DFT results

When Ra$_{2}$GdTaO$_{6}$ in Fm$\bar{3}$m, No. 225 is calculated with r2SCAN, the absolute difference between majority- and minority-spin VBM energies is 0.11 eV and the width of the fully spin-polarized energy window above the CBM is 0.21 eV.

When La$_{2}$In$_{5}$Sn in Pbam, No. 55 is calculated with r2SCAN, the density of electronic states at ε$_{F}$ is 0.39 per eV per atom.

When V$_{8}$Ga$_{3}$ in C2/m, No. 12 is calculated with r2SCAN + SOC, the MCA constant is 0.066 MJ/m³ and the magnetic anisotropy ΔE is 0.010 meV per magnetic atom.

When Fr2LiLuI6 in Fm-3m is calculated with r2SCAN+rVV10, the average Bader volume per Fr atom is 45.3 Å3, the average Bader volume per Li atom is 4.2 Å3, the average Bader volume per Lu atom is 15.1 Å3 and the average Bader volume per I atom is 50.5 Å3.

When AlH$_{2}$Br in C2/m, No. 12 is calculated with rev-vdW-DF2 (remark: doubtful: it relaxed to a cell whose proportions differ from the given one's by over 8%), the atomic volume is 20.2 Å3/atom.

When a (11$\bar{2}$2)-oriented NdHfSbO$_{6}$ surface in P312, No. 149 is calculated with r2SCAN, the γ$_{surf}$ is 1.18 J/m^2.

We ran r2SCAN+U+rVV10 on MnCl$_{2}$·H$_{2}$O in Pnma, No. 62 and found that its highest spin moment in any atom-centred sphere is 4.18 μB, its splitting between spin-up and spin-down bands averaged over the top 1 eV of filled states is 0.002 eV, its avg. spin splitting (CBM to CBM + 1 eV) is 0.002 eV and its energy of the most stable non-altermagnetic spin configuration with respect to the most stable altermagnetic one is 0.0 meV per magnetic atom.

We ran r2SCAN+rVV10 on Li$_{3}$Se$_{4}$ in P$\bar{1}$, No. 2 and found that its heat of formation is -0.83 eV/atom.

We ran r2SCAN with HSE06 band edges on Ag vacancy in Ag2O3 in Fdd2 (in equilibrium with the phases into which the crystal would decompose) and found that its formation energy in the +2 charge state with the Fermi level at the valence band maximum is 0.84 eV, its formation energy in the +1 charge state with the Fermi level at the valence band maximum is 1.03 eV, its formation energy in the -1 charge state with the Fermi level at the valence band maximum is 4.11 eV and its formation energy in the -2 charge state with the Fermi level at the valence band maximum is 6.03 eV.

When LiTaO$_{2}$ in R3m, No. 160 is calculated with HSE06, the calculated direct band gap is 2.76 eV, the calculated E$_{gap}$ with SO coupling is 2.53 eV, the D$_{calc}$ is 9.55 g cm⁻³ and the energy above the lowest-energy combination of other phases is 25 meV/atom.

We ran r2SCAN+U shifted to the HSE06 gap on Na$_{6}$CoCl$_{8}$ in R$\bar{3}$m, No. 166 and found that its long-wavelength limit of the optical refractive index n$_{∞}$ is 1.60, its ion-clamped dielectric constant is 2.56, its refractive index n (λ = 589 nm) is 1.62, its Abbe number is 47, its lowest photon energy with direct absorption coefficient α$_{dir}$ ≥ 1 μm⁻¹ is 5.18 eV and its calculated absorption onset relative to the band gap is 0.55 eV.

When LaCo$_{2}$SiP in I4mm, No. 107 is calculated with r2SCAN, the average interband contribution to Im(ε) in the 800–2500 nm range is 21.

We ran r2SCAN on Zr$_{4}$AsP$_{3}$ in R$\bar{3}$m, No. 166 and found that its ε″ (interband, 3 eV) is 12 and its ε″ (interband, 5 eV) is 9.7.

We ran r2SCAN+U on NiAlCrO$_{4}$ in P4$_{1}$22, No. 91 and found that its 2p-projected electron count per O site in the occupied bands is 5.2 and its O 2p-band center vs. VBM (occupied states) is -3.57 eV.

When Mg$_{2}$RhIn in I$\bar{4}$m2, No. 119 is calculated with r2SCAN, the heat of formation is -0.38 eV/atom.

When Ni2PtF8 in C2/m is calculated with r2SCAN+U, the B/G is 2.65, the longitudinal acoustic velocity is 4.63 km s⁻¹, the v$_{t}$ is 2.32 km s⁻¹, the mean sound speed is 2.60 km s⁻¹, the T$_{Debye}$ is 341 K and the κ$_{L}$,min is 1.0 W/(m K).